Calculated properties

crystal & symmetry & system & theory & remark & result \\
\hline
ordered BeS0.8Te0.2 & No. 119 & - & SevenNet-0 (machine-learned potential) & - & lowest ω_opt(Γ) (< 0 if imaginary) 83.11 cm-1 \\
MgHfF6 & No. 148 & - & DFT-LDA & - & lowest ω_opt(Γ) (< 0 if imaginary) -52.49 cm-1 \\
GePb2Te3 & No. 164 & 2 GPa & HSE06 hybrid DFT & - & lowest ω_opt(Γ) (< 0 if imaginary) -28.57 cm-1 \\
CuZnAl4 & No. 141 & - & SevenNet-0 (machine-learned potential) & - & lowest ω_opt(Γ) (< 0 if imaginary) 93.66 cm-1 \\
Ag2CoAl3 & No. 123 & - & PET-OMat-S (machine-learned potential) & - & lowest ω_opt(Γ) (< 0 if imaginary) 54.43 cm-1 \\
CdAu2Al & No. 123 & - & MACE-MPA-0 (machine-learned potential) & doubtful: it relaxed to a cell whose proportions differ from the given one's by over 8% & lowest ω_opt(Γ) (< 0 if imaginary) -28.68 cm-1 \\
Ba2HFCl2 & No. 115 & - & optB88-vdW & - & lowest ω_opt(Γ) (< 0 if imaginary) 80.77 cm-1 \\
Cs2Li2ThO4 & No. 12 & - & r2SCAN meta-GGA & - & lowest ω_opt(Γ) (< 0 if imaginary) 41.61 cm-1; one-third of the trace of the high-frequency dielectric tensor 3.539; isotropically averaged refractive index n(λ → ∞) 1.881 \\
CaHf2Ir2 & I4/mmm & - & GGA-PBEsol & - & lowest ω_opt(Γ) (< 0 if imaginary) 105.7 cm-1; phonon-limited basal-plane resistivity at room temperature 32.15 uOhm cm; ρph(300 K) along c 22.23 uOhm cm; electron-phonon coupling parameter 0.315; electron MFP at room temperature 7.074 nm \\
CaIn2O4 & No. 227 & at the lattice parameters of CaY2O4 & r2SCAN meta-GGA & - & lowest ω_opt(Γ) (< 0 if imaginary) 97.80 cm-1; one-third of the trace of the high-frequency dielectric tensor 3.856; isotropically averaged refractive index n(λ → ∞) 1.964; refractive index difference ne − no 0.000 \\
Mg8Bi & I4/mmm & - & GGA-PBEsol & - & lowest ω_opt(Γ) (< 0 if imaginary) 69.29 cm-1 \\
Mg5CdO6 & No. 38 & - & GGA-PBEsol & - & lowest ω_opt(Γ) (< 0 if imaginary) 53.50 cm-1; κl,avg (300 K) 12.42 W/(m K); average κL at room temperature (isotopically pure) 12.67 W/(m K) \\
Ti2CuAl3 & No. 166 & +2.25% equibiaxial strain in (11-20), other strain components zero & r2SCAN meta-GGA & - & lowest ω_opt(Γ) (< 0 if imaginary) 117.1 cm-1 \\
RbCeS2 & No. 166 & ε_[1-100] = +2.4%, uniaxial & GGA-PBEsol & - & lowest ω_opt(Γ) (< 0 if imaginary) 69.73 cm-1 \\
ordered Cs2Mg0.5Cd0.5Ge & No. 12 & - & PET-MAD-S 1.6+D3(BJ) (machine-learned potential) & - & lowest ω_opt(Γ) (< 0 if imaginary) 42.99 cm-1 \\
TiSi3C4 & No. 160 & - & GFN1-xTB (tight binding) & - & lowest ω_opt(Γ) (< 0 if imaginary) 112.4 cm-1 \\